{"compound": "theta-Al₂O₃", "system": "V_O-V_Al complex", "method": "HSE06", "remark": "v_Al(-3) may not be converged", "binding energy E_b for E_F at midgap (positive = bound) [eV]": 4.57, "binding energy E_b for E_F at the CBM (positive = bound) [eV]": 0.20}